Simulation summary

formula & space group & case & theory & remark & result \\
\hline
Si & - & Mo migration by the interstitial mechanism, diamond-cubic, charge 0 & HSE06 & At the highest saddle the closed shell isn't the lowest electronic state; If the spin changes on the way, to 2 unpaired electrons, the barrier in r2SCAN could be as low as 2.26 eV; If the spin changes on the way, to 2 unpaired electrons, the barrier in HSE06 could be as low as 2.20 eV; If the spin changes on the way, to 4 unpaired electrons, the barrier in r2SCAN in the smaller cell could be as low as 2.32 eV & energy barrier for migration in three dimensions 2.62 eV \\
Nb$_2$NiCu & P4/mmm, #123 & - & r²SCAN & - & average partial charge on niobium by Bader partitioning 0.71 e; average partial charge on nickel by Bader partitioning -0.76 e; average partial charge on copper by Bader partitioning -0.66 e \\
ZrAgSi & P-6m2, #187 & - & r²SCAN & - & plasma frequency 2.61 eV; rms electron group velocity at E$_F$ 2.86 ×10⁵ m/s; product of resistivity and mean free path 22.4 ×10⁻¹⁶ Ω m²; plasma frequency along the direction where it is lowest 2.28 eV; largest principal value of ω$_p$ 3.17 eV; ρλ along the most favorable axis 13.5 ×10⁻¹⁶ Ω m² \\
Ag$_2$GeTe$_3$ & Imm2, #44 & - & r2SCAN+rVV10 & - & PDOS(E$_F$) of silver 4d orbitals per eV per atom of Ag 0.066; PDOS(E$_F$) of germanium 4s orbitals per eV per atom of Ge 0.056; PDOS(E$_F$) of germanium 4p orbitals per eV per atom of Ge 0.095; PDOS(E$_F$) of tellurium 5s orbitals per eV per atom of Te 0.007; PDOS(E$_F$) of tellurium 5p orbitals per eV per atom of Te 0.23 \\
C$_{17}$H$_{12}$N$_2$O$_3$ & Cc, #9 & - & r2SCAN+rVV10 & - & electron m* at 18° relative to [10−1] 1.1 m0; electron m* at 34° relative to the a–b plane normal 1.8 m0; electron effective mass along the b axis 3.1 m0 \\
Bi$_6$TiO$_8$(PO$_4$)$_2$ & C2, #5 & - & HSE06 & - & computed minimum direct energy gap 4.18 eV; ρ 7.66 g/cm^3; energy relative to competing phases -12 meV/atom \\
Ba$_2$GeSe$_4$ & P2$_1$/m, #11 & - & r2SCAN+rVV10 & - & C$_{46}$ -2.7 GPa \\
AuHgCd & P3m1, #156 & - & r2SCAN+rVV10 & - & average volume per atom 20.4 A^3/atom \\
tetragonal potassium azide (100) with an orthorhombic CaAg(010) overlayer & - & - & r2SCAN+rVV10 & - & smallest cross-interface atomic separation 2.45 Å; interface dipole 1.13 eV \\
delafossite CuInO$_2$ & - & p-type conduction & PBEsol on HSE06 bands & The power factor isn't converged with the carriers' mesh of wavevectors & drift mobility along the a axis at room temperature 14 cm²/(V s); c-axis drift mobility (300 K) 2.4 cm²/(V s) \\
Mn$_2$SiO$_6$ & Pnnm, #58 & - & r2SCAN+U & - & computed bandgap energy 1.23 eV \\
RhSbSe$_4$ & C2/m, #12 & - & r2SCAN+rVV10 & doubtful: it includes the strain energy of another functional's geometry & formation energy -0.38 eV per atom \\
Hf$_4$Co & I4/m, #87 & - & r²SCAN & - & density of states at the Fermi level 0.98 per eV per atom \\
Pb2Zn6Se4Te3S & Fmm2 & - & PBEsol & - & computed direct gap E$_g$,dir 1.048 eV \\
Ag$_4$(SO$_4$)Te & P2$_1$3, #198 & - & r²SCAN & signs depend on the cell's orientation & ionic contribution to the Pockels coefficient r$_{41}$ 0.69 pm/V \\
YNb$_2$O$_5$N & P1, #1 & - & HSE06 & - & computed minimum direct energy gap 3.64 eV; bandgap calculated with spin–orbit coupling (SOC) 3.63 eV \\